Calculated properties

| compound | space group | method | daylight through a 10 nm film [%] | width of hyperbolic range [eV] | mean interband ε2 from 800 to 2500 nm |
|---|---|---|---|---|---|
| Sc3Zr4TaN8 | R-3m | r²SCAN | 78 | 0.00 | 25 |
| BaYPt | P4/nmm | r²SCAN | 46 | 0.00 | 21 |
| ScTe | P63/mmc | r²SCAN | 70 | 0.00 | 32 |
| Sc2MgAu2 | P4/mbm | r²SCAN | 30 | 0.00 | 36 |